Formula; Space group; Case; Functional; Remark; Result
TiPd; Pmma; on the lattice of TiAg; DFT (r2SCAN); -; "mean nearest-neighbour distance 2.793 Å; mean distance between the palladium site and the 12 closest atoms 2.888 Å"
RbNaAsH; P3m1, #156; lattice fixed to that of CsNaAsH; DFT (r2SCAN); -; "mean nearest-neighbour distance 2.320 Å; mean distance between the rubidium site and the 3 closest atoms 3.172 Å"
CrCdO6I(11-20) surface; P312, #149; 10.2 Å thin film; hybrid DFT (HSE06); not the ground state; "mean nearest-neighbour distance 1.860 Å; height difference between the highest and lowest nuclei in the film 10.13 Å; min. internuclear distance 1.553 Å"
SiCl3; R-3, #148; applied [1-100]–[11-20] shear of +1.5%; HSE06+D3; -; "mean nearest-neighbour distance 2.028 Å; shortest Cl–neighbor distance in the first coordination shell 2.027 Å; maximum first-shell Cl–neighbour separation r_max 2.028 Å"